{"compound": "Cd3Zn2S3Te2", "space_group": "Cm", "system": "Al substituting for Cd (site 2 of 3), 1 in 9", "method": "HSE06", "calculated widest gap near the Fermi level [eV]": 1.458, "calculated gap between filled and empty levels [eV]": 0.000}
{"compound": "monoclinic Na₂TcBr₆", "space_group": "P2₁/c", "method": "r2SCAN+rVV10", "rms displacement along one axis at 298 K (Na) [Å]": 0.205, "rms displacement along one axis at 298 K (Tc) [Å]": 0.124, "rms displacement along one axis at 298 K (Br) [Å]": 0.153}
{"compound": "triclinic CuSbO₃F", "space_group": "P-1", "method": "r2SCAN", "highest phonon frequency [cm-1]": 856, "highest longitudinal phonon frequency at gamma [cm-1]": 856, "mean phonon frequency [cm-1]": 354, "Debye temperature of the mean phonon frequency [K]": 679, "widest phonon gap [cm-1]": 41, "zero point energy [meV/atom]": 65.8}
{"compound": "hexagonal diamond Si", "space_group": "P63/mmc", "method": "HSE06", "calculated band gap [eV]": 0.97, "experimental value": "optical gap = 1.2 eV (4H, single crystal)"}
{"compound": "spinel CdFe₂O₄", "method": "AM05", "spin moment of Fe [μB]": 3.50}
{"compound": "cubic Ba₂UVS₆", "space_group": "Fm-3m", "method": "r2SCAN", "magnetisation [T]": 0.14, "spin polarisation at Fermi level [%]": 100}
{"compound": "rhombohedral MgNiMn₃O₈", "space_group": "R-3m", "system": "600 K", "method": "r2SCAN+U", "frequency below which heat is carried in 100 nm grains (50%) [cm-1]": 112, "frequency below which heat is carried in 100 nm grains (90%) [cm-1]": 375}
{"compound": "triclinic TlHgInBrCl₅", "space_group": "P1", "method": "LAK", "remark": "doubtful: it includes the strain energy of another functional's geometry", "energy of mixing from TlHgInCl6 and TlHgInBr6 in the P312 structure [meV/atom]": -3.145}